DFT results

formula; space group; method; constant-volume specific heat (Cv, 298 K) [J/g·K]
Ti3Ni4Sb4; I-42m; r2SCAN; 0.292